DFT results

tetragonal Sn4Ni4Ta3 [I-42m, #121]
functional: DFT-r2SCAN
total spin moment: 0.00 μB per formula unit

monoclinic TcTi7O16 [C2/c, #15]
functional: DFT-r2SCAN
total magnetic moment: 0.00 μB per formula unit